DFT results

Q: What does r²SCAN give for La₂N₂S [No. 15]?
A: The ν of the strongest IR band is 322 1/cm, the band strength A of the most intense IR absorption is 1002 km/mol, the total integrated IR intensity is 4843 km/mol and the maximum polar-mode LO frequency ωLO is 540 1/cm.

Task: estimate the r²SCAN result for RhFe₂Hf₃ [No. 123].
Answer: CIELAB lightness L* 75, a* 1, b* 2 and chroma C* 2

Task: estimate the r²SCAN result for Rb₃KTe₂O₆ [No. 164].
Answer: electron band mass 1.30 m0

Q: What does HSE06 + SOC give for Ge/AlP0.75Sb0.25 on Ge(110)?
A: The barrier height for holes going from Ge to AlP₀.₇₅Sb₀.₂₅ is 1.044 eV, the calculated bandgap of Ge is 0.716 eV and the calculated bandgap of AlP₀.₇₅Sb₀.₂₅ is 1.540 eV.

Q: What does r²SCAN give for Ti₅Si₃C(0001) [No. 193] (Ti₂C termination above Ti₃Si₃)?
A: The electron work function is 2.7 eV.

Q: What does r2SCAN+U give for Mn₁₁FeP₁₂O₄₈ [No. 6]?
A: The ΔEf is -2.3 eV/atom.

Task: estimate the PBEsol+D3(BJ) result for AlGa₂InP₄ [No. 115] (under biaxial strain of +1% in the (001) plane).
Answer: calculated minimum direct band gap 1.350 eV

Task: estimate the r2SCAN + SOC result for MnBi₁₂O₂₀ [No. 5].
Answer: anisotropy constant K 0.044 MJ/m³, MAE 0.14 meV per magnetic atom and μ₀M_spin 0.07 T

Q: What does r2SCAN+U+rVV10 shifted to the HSE06 gap give for FeS₂O₈ [No. 12]?
A: The RI at 589 nm (along b) is 1.80, the index of refraction at 589 nm for light polarized 37° from the c-axis is 2.15 and the refractive index at 589 nm in a direction 30° from the a axis is 3.54.

Q: What does r2SCAN+rVV10 give for ZnAuTi₂Sb₃ [No. 11]?
A: The density ρ is 8.52 g/cm^3, the formation energy with respect to competing phases is 51 meV per atom, the atomisation energy per atom is 3.76 eV/atom and the N(EF) is 0.23 per eV per atom.

Q: What does r2SCAN+rVV10 give for InMg₂PSe₂ [No. 156]?
A: The magnetic moment is 0.0 μB/atom.

Task: estimate the r2SCAN + SOC result for electrons in ScGaAl2O6 [C2/c].
Answer: Seebeck coefficient at 900 K and a carrier concentration of 1e+18 cm⁻³ -690 uV/K, Seebeck coefficient at 900 K and a carrier concentration of 1e+19 cm⁻³ -493 uV/K, Seebeck coefficient at 900 K and a carrier concentration of 1e+20 cm⁻³ -309 uV/K and Seebeck coefficient at 900 K and a carrier concentration of 1e+21 cm⁻³ -170 uV/K